Computed values

DFT-r2SCAN gives the Ba-Ca-Pd compound BaCaPd (No. 14) a cell volume (12 atoms) of 408.6 Å³ and a volume per atom of 34.05 Å³.
DFT-r2SCAN gives SiGe7 (P-4m2) a cell volume of 179.4 Å³ and a number of formula units Z of 1.
MACE-MPA-0 (machine-learned potential) gives lead cadmium tin telluride (Pb2CdSn3Te6) (No. 123) a cell volume (12 atoms) of 396.8 Å³.
DFT-PBEsol predicts that titanium molybdenum boride (Ti3MoB4) (No. 166) has a cell volume (hexagonal axes, 24 atoms) of 266.1 Å³.
DFT-r2SCAN predicts that Al4GeO8 (No. 12) has a cell volume (Z = 2) of 256.9 Å³ and a volume per atom of 9.881 Å³.
r²SCAN+U predicts that nickel technetium fluoride (NiTcF6) (No. 148) has a cell volume (hexagonal axes, Z = 3) of 297.6 Å³ and a volume per atom of 12.40 Å³.
DFT-PBEsol gives Y2Ni6AlTl3 (C2/m) a cell volume (Z = 2) of 401.3 Å³.
rev-vdW-DF2 gives Sc2GaC MAX phase a cell volume (Z = 2) of 136.8 Å³ and a volume per atom of 17.09 Å³.
DFT-r2SCAN gives the Sr-Pd-Zn compound SrPd2Zn2 (No. 139) a cell volume (10 atoms) of 199.0 Å³.
r²SCAN+rVV10 gives NbNS4 (No. 2) a cell volume of 269.5 Å³, a number of atoms in the cell of 12 and a volume per atom of 22.46 Å³.
Stillinger-Weber (force field) gives CdZnS2 (P3m1) a cell volume of 88.62 Å³, a number of formula units Z of 1 and a volume per atom of 22.16 Å³.
BEEF-vdW predicts that the Fe-Co-Sn compound FeCo2Sn4 (No. 139) has a cell volume of 252.8 Å³ and a number of formula units Z of 2.
SevenNet-l3i5 (machine-learned potential) gives HgCu3S3Te (No. 160) a cell volume (hexagonal axes) of 500.7 Å³, a number of atoms in the cell of 24 and a volume per atom of 20.86 Å³.
DFT-r2SCAN predicts that Ni3RuGeSi (No. 31) has a cell volume of 141.6 Å³, a number of atoms in the cell of 12 and a volume per atom of 11.80 Å³.
DFT-PBEsol gives tin zinc telluride (SnZnTe2) (No. 140) a cell volume of 413.5 Å³ and a number of formula units Z of 4.
PBE+D3(BJ) gives Bi2Sb2TeS5 (No. 8) a cell volume of 520.0 Å³, a number of formula units Z of 2 and a volume per atom of 26.00 Å³.
DFT-r2SCAN gives tantalum niobium phosphide (TaNbP4) (No. 1) a cell volume (6 atoms) of 96.09 Å³.
DFT-PBEsol gives Fe2Pt2Al (C2/m) a cell volume of 133.6 Å³ and a number of atoms in the cell of 10.
r²SCAN+rVV10 gives strontium silver ruthenium chloride (SrAg2RuCl8) (No. 2) a cell volume of 286.4 Å³, a number of formula units Z of 1 and a volume per atom of 23.87 Å³.
r²SCAN+rVV10 gives zinc tin telluride (Zn2SnTe4) (No. 31) a cell volume (Z = 2) of 444.5 Å³ and a volume per atom of 31.75 Å³.
DFT-PBEsol predicts that niobium cobalt nickel silicide (Nb3Co2NiSi3) (No. 156) has a cell volume of 133.7 Å³ and a number of formula units Z of 1.
PET-OMAD-S+D3(BJ) (machine-learned potential) gives NaCaAs (P4/nmm) a cell volume of 164.4 Å³, a number of formula units Z of 2 and a volume per atom of 27.40 Å³.
DFT-PBEsol gives CsRbLi2I4 (Imm2) a cell volume (16 atoms) of 634.8 Å³ and a volume per atom of 39.68 Å³.
DFT-r2SCAN gives the Dy-Pd-Sn compound DyPd15Sn4 (No. 123) a cell volume (20 atoms) of 325.0 Å³.